{"formula": "Ti5Si3Te", "sg": "P2_1/c", "xc": "r2SCAN meta-GGA", "conventional cell volume [Å³]": 588.2, "number of formula units Z": 4}
{"formula": "NbPt2", "sg": "Fd-3m", "xc": "HSE06 hybrid DFT", "unit cell volume (Z = 8) [Å³]": 391.4}
{"formula": "Li2NiH4", "sg": "I4/mmm", "xc": "r2SCAN meta-GGA", "unit cell volume (Z = 2) [Å³]": 115.9}
{"formula": "YZr3", "sg": "P-6m2", "xc": "DFT-LDA", "unit cell volume (4 atoms) [Å³]": 92.79}